Compound  Symmetry  Theory  Result
AgNi(SO4)2  P-1  DFT-r2SCAN  nearest neighbours (S–O) 1.45 Å; nearest neighbours (Ni–O) 1.99 Å; nearest neighbours (Ag–O) 2.17 Å
Fe13Ir3  Amm2  DFT-r2SCAN  nearest neighbours (Fe–Fe) 2.46 Å; nearest neighbours (Fe–Ir) 2.50 Å
CeV2O6(IO3)  Pbcm  DFT-r2SCAN  nearest neighbours (V–O) 1.64 Å; nearest neighbours (I–O) 1.79 Å; nearest neighbours (Ce–O) 2.37 Å
CaV2O4  P21/c  r2SCAN+U  nearest neighbours (V–O) 1.96 Å; nearest neighbours (Ca–O) 2.34 Å
Cs2Ac2USe6  C2/m  r2SCAN+rVV10  nearest neighbours (U–Se) 2.85 Å; nearest neighbours (Ac–Se) 3.10 Å; nearest neighbours (Cs–Se) 3.63 Å
Cs3Sr2SnBr9  P-3m1  r2SCAN+rVV10  nearest neighbours (Sn–Br) 2.91 Å; nearest neighbours (Sr–Br) 2.95 Å; nearest neighbours (Cs–Br) 4.11 Å
Mg30CoHfO32  P4/mmm  r2SCAN+U  nearest neighbours (Mg–O) 2.01 Å; nearest neighbours (Hf–O) 2.13 Å; nearest neighbours (Co–O) 2.22 Å
Na3ScCr2O6  C2/m  r2SCAN+U  nearest neighbours (Cr–O) 2.03 Å; nearest neighbours (Sc–O) 2.10 Å; nearest neighbours (Na–O) 2.32 Å